formula; symmetry; functional; result
chalcopyrite AlGaP₂; -; r²SCAN; "electron effective mass mn* (density of states) 0.90 m_0; effective DOS Nc (T = 300 K) 2.1e+19 cm^-3; energy separation to the next conduction band 0.00 eV; hole mass 0.51 m_0; mh* (DOS) 1.7 m_0; NV (300 K) 5.4e+19 cm^-3"
K2Pu3Cl8; C2/m; r2SCAN+rVV10; "electron effective mass mn* (density of states) 4.0 m_0; effective DOS Nc (T = 300 K) 2e+20 cm^-3; CB1–CB2 separation within the CBM spin channel 0.07 eV; absolute energy difference between the majority- and minority-spin conduction band edges 0.88 eV; hole mass 3.5 m_0; mh* (DOS) 3.3 m_0"
SnAg₂Te₂; C2/c, no. 15; r2SCAN+rVV10; "electron effective mass mn* (density of states) 0.48 m_0; effective DOS Nc (T = 300 K) 8.3e+18 cm^-3; energy separation to the next conduction band 0.19 eV; hole mass 0.15 m_0; mh* (DOS) 0.48 m_0; NV (300 K) 8.4e+18 cm^-3"
LaCmS₃; Pnma, no. 62; r²SCAN; "electron effective mass mn* (density of states) 0.48 m_0; effective DOS Nc (T = 300 K) 8.5e+18 cm^-3; CB1–CB2 separation within the CBM spin channel 0.41 eV; hole mass 1.1 m_0; mh* (DOS) 2.3 m_0; NV (300 K) 9e+19 cm^-3"
MoFr₂F₅; P4/mmm, no. 123; r2SCAN+U; "electron effective mass mn* (density of states) 0.52 m_0; effective DOS Nc (T = 300 K) 9.5e+18 cm^-3; CB1–CB2 separation within the CBM spin channel 0.07 eV; mh* (DOS) 16 m_0; NV (300 K) 1.6e+21 cm^-3; ΔE to next VB (same spin) 0.37 eV"
AlLi₅Cl₈; Cmmm, no. 65; r²SCAN; "electron effective mass mn* (density of states) 1.5 m_0; effective DOS Nc (T = 300 K) 4.5e+19 cm^-3; energy separation to the next conduction band 1.53 eV; hole mass 3.3 m_0; mh* (DOS) 7.1 m_0; NV (300 K) 4.8e+20 cm^-3"
AuCu₃F₈; P1̄, no. 2; r²SCAN; "electron effective mass mn* (density of states) 14 m_0; effective DOS Nc (T = 300 K) 1.3e+21 cm^-3; CB1–CB2 separation within the CBM spin channel 0.04 eV; hole mass 14 m_0; mh* (DOS) 10 m_0; NV (300 K) 8.2e+20 cm^-3"
Tl2CuCdCl6; I4/m; r2SCAN+rVV10; "electron effective mass mn* (density of states) 5.7 m_0; effective DOS Nc (T = 300 K) 3.4e+20 cm^-3; CB1–CB2 separation within the CBM spin channel 2.96 eV; hole mass 2.4 m_0; mh* (DOS) 4.6 m_0; NV (300 K) 2.4e+20 cm^-3"
MoAl₂La₃O₉; P3̄m1, no. 164; r2SCAN+U; "electron effective mass mn* (density of states) 0.93 m_0; effective DOS Nc (T = 300 K) 2.3e+19 cm^-3; CB1–CB2 separation within the CBM spin channel 0.00 eV; hole mass 3.7 m_0; mh* (DOS) 8.1 m_0; NV (300 K) 5.7e+20 cm^-3"
RbCN₃O₆; P2₁/c, no. 14; r²SCAN; "electron effective mass mn* (density of states) 18 m_0; effective DOS Nc (T = 300 K) 1.9e+21 cm^-3; energy separation to the next conduction band 0.00 eV; hole mass 36 m_0; mh* (DOS) 22 m_0; NV (300 K) 2.5e+21 cm^-3"
ullmannite-type IrBiSe; -; r²SCAN; "electron effective mass mn* (density of states) 1.4 m_0; effective DOS Nc (T = 300 K) 4.1e+19 cm^-3; energy separation to the next conduction band 0.00 eV; hole mass 0.41 m_0; mh* (DOS) 2.2 m_0; NV (300 K) 8.3e+19 cm^-3"
CoPbK₂Cl₆; P1̄, no. 2; r2SCAN+U+rVV10; "electron effective mass mn* (density of states) 8.3 m_0; effective DOS Nc (T = 300 K) 6.1e+20 cm^-3; CB1–CB2 separation within the CBM spin channel 0.42 eV; hole mass 2.2 m_0; mh* (DOS) 2.7 m_0; NV (300 K) 1.1e+20 cm^-3"
Mn₂SrF₆; P3̄1m, no. 162; r2SCAN+U; "electron effective mass mn* (density of states) 0.34 m_0; effective DOS Nc (T = 300 K) 5e+18 cm^-3; CB1–CB2 separation within the CBM spin channel 3.58 eV; absolute energy difference between the majority- and minority-spin conduction band edges 0.69 eV; hole mass 8.8 m_0; mh* (DOS) 8.3 m_0"
C₇H₁₁N₃O₃; P1̄, no. 2; r2SCAN+rVV10; "electron effective mass mn* (density of states) 12 m_0; effective DOS Nc (T = 300 K) 9.8e+20 cm^-3; energy separation to the next conduction band 0.02 eV; hole mass 15 m_0; mh* (DOS) 13 m_0; NV (300 K) 1.2e+21 cm^-3"
MnInBF₆; C2, no. 5; r2SCAN+U; "electron effective mass mn* (density of states) 0.61 m_0; effective DOS Nc (T = 300 K) 1.2e+19 cm^-3; CB1–CB2 separation within the CBM spin channel 0.90 eV; absolute energy difference between the majority- and minority-spin conduction band edges 0.03 eV; hole mass 4.0 m_0; mh* (DOS) 4.4 m_0"
Ag₃ClF₃; P1̄, no. 2; r²SCAN; "electron effective mass mn* (density of states) 8.1 m_0; effective DOS Nc (T = 300 K) 5.8e+20 cm^-3; CB1–CB2 separation within the CBM spin channel 1.40 eV; hole mass 3.2 m_0; mh* (DOS) 5.0 m_0; NV (300 K) 2.8e+20 cm^-3"
Rb₂PoSe₄; C2/m, no. 12; r2SCAN+rVV10; "electron effective mass mn* (density of states) 1.7 m_0; effective DOS Nc (T = 300 K) 5.5e+19 cm^-3; energy separation to the next conduction band 0.69 eV; hole mass 0.60 m_0; mh* (DOS) 0.70 m_0; NV (300 K) 1.5e+19 cm^-3"
Na₂K₄Si₆O₁₅; C2/c, no. 15; r²SCAN; "electron effective mass mn* (density of states) 0.52 m_0; effective DOS Nc (T = 300 K) 9.3e+18 cm^-3; energy separation to the next conduction band 1.08 eV; hole mass 47 m_0; mh* (DOS) 18 m_0; NV (300 K) 2e+21 cm^-3"
SnAl₄Se₇; Pc, no. 7; r2SCAN+rVV10; "electron effective mass mn* (density of states) 1.5 m_0; effective DOS Nc (T = 300 K) 4.6e+19 cm^-3; energy separation to the next conduction band 0.13 eV; hole mass 2.4 m_0; mh* (DOS) 4.8 m_0; NV (300 K) 2.6e+20 cm^-3"
LiNaGe₂Br₆; C2/c, no. 15; r2SCAN+rVV10; "electron effective mass mn* (density of states) 2.7 m_0; effective DOS Nc (T = 300 K) 1.1e+20 cm^-3; energy separation to the next conduction band 0.01 eV; hole mass 2.7 m_0; mh* (DOS) 5.3 m_0; NV (300 K) 3.1e+20 cm^-3"
ZnNaPSe₄; I4̄, no. 82; r2SCAN+rVV10; "electron effective mass mn* (density of states) 2.2 m_0; effective DOS Nc (T = 300 K) 8.4e+19 cm^-3; energy separation to the next conduction band 1.30 eV; hole mass 2.5 m_0; mh* (DOS) 10 m_0; NV (300 K) 8.2e+20 cm^-3"
InMnCeCl₆; P3̄1c, no. 163; r2SCAN+U+rVV10; "electron effective mass mn* (density of states) 34 m_0; effective DOS Nc (T = 300 K) 5e+21 cm^-3; CB1–CB2 separation within the CBM spin channel 0.00 eV; absolute energy difference between the majority- and minority-spin conduction band edges 0.79 eV; mh* (DOS) 25 m_0; NV (300 K) 3.1e+21 cm^-3"
C₁₈H₆Ca₃O₁₂; R3̄, no. 148; r2SCAN+rVV10; "electron effective mass mn* (density of states) 16 m_0; effective DOS Nc (T = 300 K) 1.6e+21 cm^-3; energy separation to the next conduction band 0.00 eV; hole mass 48 m_0; mh* (DOS) 27 m_0; NV (300 K) 3.5e+21 cm^-3"
TaFrTeO₆; P312, no. 149; r²SCAN; "electron effective mass mn* (density of states) 0.94 m_0; effective DOS Nc (T = 300 K) 2.3e+19 cm^-3; energy separation to the next conduction band 2.52 eV; hole mass 2.1 m_0; mh* (DOS) 2.1 m_0; NV (300 K) 7.9e+19 cm^-3"
CsO₈; Immm, no. 71; r2SCAN+rVV10; "electron effective mass mn* (density of states) 6.3 m_0; effective DOS Nc (T = 300 K) 4e+20 cm^-3; CB1–CB2 separation within the CBM spin channel 0.02 eV; hole mass 13 m_0; mh* (DOS) 10 m_0; NV (300 K) 8e+20 cm^-3"
K₃CaCO₇P; P2₁/m, no. 11; r²SCAN; "electron effective mass mn* (density of states) 0.63 m_0; effective DOS Nc (T = 300 K) 1.2e+19 cm^-3; energy separation to the next conduction band 1.22 eV; hole mass 22 m_0; mh* (DOS) 23 m_0; NV (300 K) 2.7e+21 cm^-3"
KRb₂BP₂; C2/c, no. 15; r2SCAN+rVV10; "electron effective mass mn* (density of states) 1.2 m_0; effective DOS Nc (T = 300 K) 3.3e+19 cm^-3; energy separation to the next conduction band 0.47 eV; hole mass 2.4 m_0; mh* (DOS) 2.9 m_0; NV (300 K) 1.2e+20 cm^-3"
CoAg₂SrF₈; P1, no. 1; r2SCAN+U; "electron effective mass mn* (density of states) 7.8 m_0; effective DOS Nc (T = 300 K) 5.5e+20 cm^-3; CB1–CB2 separation within the CBM spin channel 0.38 eV; mh* (DOS) 30 m_0; NV (300 K) 4.1e+21 cm^-3; ΔE to next VB (same spin) 0.00 eV"
AuInF6; P41212; r²SCAN; "electron effective mass mn* (density of states) 24 m_0; effective DOS Nc (T = 300 K) 2.9e+21 cm^-3; energy separation to the next conduction band 0.00 eV; hole mass 12 m_0; mh* (DOS) 13 m_0; NV (300 K) 1.1e+21 cm^-3"
KBe2NpBr8; R-3; r2SCAN+rVV10; "electron effective mass mn* (density of states) 20 m_0; effective DOS Nc (T = 300 K) 2.2e+21 cm^-3; CB1–CB2 separation within the CBM spin channel 0.10 eV; absolute energy difference between the majority- and minority-spin conduction band edges 0.81 eV; mh* (DOS) 18 m_0; NV (300 K) 2e+21 cm^-3"
C₅H₁₁Cl₂O₃V; P1̄, no. 2; r2SCAN+rVV10; "electron effective mass mn* (density of states) 22 m_0; effective DOS Nc (T = 300 K) 2.5e+21 cm^-3; energy separation to the next conduction band 0.11 eV; hole mass 17 m_0; mh* (DOS) 12 m_0; NV (300 K) 1e+21 cm^-3"
Rb₂CN₂; C2/m, no. 12; r²SCAN; "electron effective mass mn* (density of states) 0.61 m_0; effective DOS Nc (T = 300 K) 1.2e+19 cm^-3; energy separation to the next conduction band 1.02 eV; hole mass 3.1 m_0; mh* (DOS) 9.2 m_0; NV (300 K) 7e+20 cm^-3"